[PET-OMAD-S (machine-learned potential)] orthorhombic platinum monosilicide: volume of the conventional unit cell = 118.9 Å³, number of formula units Z = 4